First-principles data

formula, space group, method, formation energy relative to the convex hull [meV per atom], cohesive energy per atom [eV atom⁻¹], electronic density of states at the Fermi level N(EF) [per eV per atom], band value of the electronic specific heat coefficient [mJ/(mol K²)], theoretical density [g/cm³]
Sc2CoNi, Amm2, DFT-r2SCAN, 140, 4.62, 0.74, 7.00, 5.20